{"compound": "CrTaAs2Cl2", "space_group": "P-6m2, no. 187", "method": "rev-vdW-DF2", "unit cell volume [Å³]": 225.9, "number of formula units Z": 2}
{"compound": "AgCuGeSe3", "space_group": "Cm, no. 8", "method": "MACE-MPA-0 (machine-learned potential)", "unit cell volume [Å³]": 291.3, "number of atoms in the cell": 12}
{"compound": "6R-PbI2", "method": "DFT (LDA)", "unit cell volume (hexagonal axes) [Å³]": 354.9, "number of atoms in the cell": 9}
{"compound": "HfPtPdAu", "space_group": "I-4m2", "method": "DFT-PBEsol", "unit cell volume [Å³]": 130.0, "number of atoms in the cell": 8, "volume per atom [Å³]": 16.25}